First-principles data

RaYAgS$_{3}$ in C2/m was studied in r2SCAN+rVV10, where its volume of the conventional unit cell equals 607.0 Å³ and its number of atoms in the cell equals 24.
Within PBEsol+D3, Ag$_{3}$SF in R3 is found to have a cell volume (hexagonal axes) of 261.3 Å³ and a number of atoms in the cell of 15.